DFT results

crystal, symmetry, functional, result
MnSrRbCl5, C2/c, r²SCAN+U+rVV10, volume of the unit cell (32 atoms) 1032 Å³
InAl, R-3m, optB88-vdW, unit-cell volume (hexagonal axes) 139.5 Å³; number of formula units Z 3; volume per atom 23.26 Å³
CuAuS, Cmcm, PBEsol, unit cell volume (12 atoms) 214.7 Å³; volume per atom 17.89 Å³
AlGa3V5, P63/mcm, PBE, unit cell volume 255.1 Å³; number of atoms in the cell 18
SrAgAu, C2/m, r²SCAN, volume of the unit cell (12 atoms) 299.5 Å³
Pt9Mn2Mo, P4/mmm, r²SCAN, unit cell volume 181.1 Å³; number of atoms in the cell 12
MnNb, Pm-3m, SCAN+rVV10, unit cell volume 28.07 Å³; number of atoms in the cell 2
L10 iron platinum, P4/mmm, r²SCAN, unit-cell volume 27.83 Å³; number of atoms in the cell 2
Ba5Sb2O2, C2/m, r²SCAN, cell volume V (Z = 2) 718.6 Å³; volume per atom 39.92 Å³
NiCrBa2O6, P4/mmm, PBE, conventional cell volume 130.8 Å³; number of atoms in the cell 10; volume per atom 13.08 Å³
LaCsCl4, R-3m, SevenNet-0 (machine-learned potential), "volume of the unit cell (hexagonal axes, Z = 3) 623.0 Å³; volume per atom 34.61 Å³"
Zn3AuSr4, Pmm2, r²SCAN, unit cell volume (8 atoms) 246.6 Å³; volume per atom 30.83 Å³